tetragonal Ba3SiSe5 [I4/mcm] | MACE-MPA-0+D3(BJ) (machine-learned potential) | volume of the unit cell (36 atoms) 1063 Å³
tetragonal BaGaGeBi [I4/mmm] | PBE | unit cell volume 478.6 Å³ | number of formula units Z 4